Computed values

AuCsTe2Zn [Cmme] by HSE06 -> unit cell volume 719.1 Å³, number of formula units Z 4
BiPdSb [P-1] by AM05 -> cell volume V (Z = 2) 144.0 Å³, volume per atom 24.01 Å³